We ran hybrid DFT (HSE06) on Cd₃HgSe₂Te₂ [P3m1, trigonal] and found that its unit cell volume is 257.9 Å³ and its number of formula units Z is 1.
When SnRu7O16 [Cmmm] is calculated with DFT (r2SCAN), the cell volume V is 514.6 Å³ and the number of formula units Z is 2.
We ran DFT-PBE on LiZrTa [P6₃/mmc, hexagonal] and found that its unit-cell volume is 109.0 Å³, its number of formula units Z is 2 and its volume per atom is 18.17 Å³.
We ran DFT-PBEsol on NiCuSn [P3m1, trigonal] and found that its unit cell volume (Z = 2) is 97.42 Å³ and its volume per atom is 16.24 Å³.
When Zr₂Ta₃Ir [P6₃/mmc, hexagonal] is calculated with DFT-PBEsol, the cell volume is 226.8 Å³ and the number of formula units Z is 2.
We ran DFT (r2SCAN) on ScRuIrSi2 [I-4m2] and found that its cell volume V is 156.2 Å³ and its number of atoms in the cell is 10.
When Na₃MnThCl₉ [R3̄, rhombohedral] is calculated with r2SCAN+U+rVV10, the conventional cell volume (hexagonal axes, 84 atoms) is 2152 Å³.
When Sr₈Ni₇H₂₄ [Pm3̄m, cubic] is calculated with DFT-PBEsol, the unit cell volume is 386.1 Å³ and the number of atoms in the cell is 39.
When ZrMoTe₄ [P6̄m2, hexagonal] is calculated with DFT (LDA), the unit cell volume is 155.7 Å³ and the number of atoms in the cell is 6.
We ran PET-MAD-S 1.6+D3(BJ) (machine-learned potential) on VNIF₃ [P1̄, triclinic] and found that its conventional cell volume (Z = 2) is 219.9 Å³.
We ran DFT-PBEsol on Cu2CdSiTe3S [Cm] and found that its unit cell volume (16 atoms) is 397.8 Å³ and its volume per atom is 24.86 Å³.
We ran r2SCAN+D3(BJ) on Ga₃Al₂As₂Sb₃ [R3m, rhombohedral] and found that its conventional cell volume (hexagonal axes, 30 atoms) is 779.7 Å³.
When Ni₃Pb [Pm3̄m, cubic] is calculated with DFT (r2SCAN), the cell volume (Z = 1) is 53.31 Å³.
When NaZn₄P₃ [R3̄m, rhombohedral] is calculated with DFT (r2SCAN), the cell volume V (hexagonal axes, 24 atoms) is 442.6 Å³.
We ran DFT (r2SCAN) on Fe₂AuF₃ [C2, monoclinic] and found that its unit cell volume (12 atoms) is 220.7 Å³.
When Ta₂C [P3̄1m, trigonal] is calculated with DFT-PBEsol, the volume of the unit cell (9 atoms) is 122.3 Å³.
When BiGaF₆ [R3̄, rhombohedral] is calculated with DFT (LDA) (remark: doubtful: it relaxed to a cell whose proportions differ from the given one's by over 8%), the volume of the unit cell (hexagonal axes, Z = 3) is 320.4 Å³ and the volume per atom is 13.35 Å³.
We ran HSE12s on Hf₂RhNiCu₂Al₂ [P4̄m2, tetragonal] and found that its conventional cell volume (Z = 1) is 118.3 Å³ and its volume per atom is 14.79 Å³.
We ran r2SCAN+rVV10 on Ba4Pt [P2/m] and found that its unit cell volume (Z = 1) is 261.8 Å³.
When SrAl₂Ge₂ [Pnma, orthorhombic] is calculated with DFT (r2SCAN), the unit cell volume is 457.2 Å³ and the number of formula units Z is 4.
When Zn₃MoO₅ [P3, trigonal] is calculated with DFT (r2SCAN), the unit cell volume (Z = 3) is 303.5 Å³.
When Ge₂As₂Te₅ [P3̄m1, trigonal] is calculated with DFT (LDA), the conventional cell volume (Z = 1) is 233.2 Å³ and the volume per atom is 25.92 Å³.
We ran MEAM (force field) on FeNi₄ [Immm, orthorhombic] and found that its volume of the conventional unit cell (Z = 2) is 111.9 Å³.
We ran vdW-DF3-opt2 on 3R-NbS₂ [R3m, rhombohedral] and found that its conventional cell volume (hexagonal axes) is 172.0 Å³ and its number of formula units Z is 3.
We ran DFT (r2SCAN) on Zr₃Si [Pm3̄m, cubic] and found that its unit cell volume (4 atoms) is 79.80 Å³.
We ran DFT-PBEsol on Ti₄CdAg [P4/mmm, tetragonal] and found that its volume of the unit cell (6 atoms) is 102.7 Å³ and its volume per atom is 17.12 Å³.
When SbTl₃ [Pm3̄m, cubic] is calculated with DFT-PBEsol, the unit-cell volume (4 atoms) is 114.5 Å³ and the volume per atom is 28.62 Å³.
When ScClI₂ [C2/m, monoclinic] is calculated with r2SCAN+D3(BJ), the unit-cell volume is 573.1 Å³ and the number of atoms in the cell is 16.
When Sc₂AlGaAs₄ [P4/mmm, tetragonal] is calculated with DFT-PBE, the unit-cell volume is 163.1 Å³, the number of atoms in the cell is 8 and the volume per atom is 20.39 Å³.
We ran SOGGA on CuBSSe [I2₁2₁2₁, orthorhombic] and found that its volume of the conventional unit cell is 238.9 Å³, its number of atoms in the cell is 16 and its volume per atom is 14.93 Å³.
When Ba₂FeInO₆ [Fm3̄m, cubic] is calculated with HSEsol (remark: not the ground state), the conventional cell volume (Z = 4) is 506.0 Å³ and the volume per atom is 12.65 Å³.
When Sr₃CaO₄ [P4̄3m, cubic] is calculated with rigid-ion Morse (force field), the unit-cell volume is 175.1 Å³, the number of formula units Z is 1 and the volume per atom is 21.89 Å³.